Simulation summary

## triclinic C₁₃H₁₂N₂O₃ (P-1)
r2SCAN+rVV10 results
shear elastic modulus: 6.7 GPa
elastic modulus: 17.5 GPa
negative ratio of transverse to axial strain: 0.30
theoretical density: 1.52 g cm⁻³
hydrostatic bulk modulus: 13.2 GPa
universal elastic anisotropy (AU): 3.3